We ran r²SCAN on AlGa2Zr in I4/mmm, no. 139 and found that its unit-cell volume is 136.8 Å³ and its number of atoms in the cell is 8.

When Ag2SbAlSe4 in I-4 is calculated with GGA-PBEsol, the unit-cell volume (Z = 2) is 430.6 Å³.

We ran GGA-PBEsol on Al2B4N3P3 in C222, no. 21 and found that its unit-cell volume is 243.0 Å³ and its number of formula units Z is 2.

We ran MACE-MPA-0 (machine-learned potential) on Cd2SSeTeZn in Cm, no. 8 and found that its unit-cell volume is 690.7 Å³, its number of formula units Z is 4 and its volume per atom is 28.78 Å³.

We ran r2SCAN+rVV10 on Au2La3N in Cmcm, no. 63 and found that its unit-cell volume (24 atoms) is 617.0 Å³.

When Hg2SeS in Cmmm is calculated with r²SCAN, the unit-cell volume is 469.0 Å³ and the number of atoms in the cell is 16.

When Ge3O8Pb2 in C2/m, no. 12 is calculated with GGA-PBEsol, the unit-cell volume is 349.4 Å³ and the number of formula units Z is 2.

We ran PET-OMAD-S (machine-learned potential) on Be2BiLi2P in P4mm, no. 99 and found that its unit-cell volume (6 atoms) is 94.60 Å³.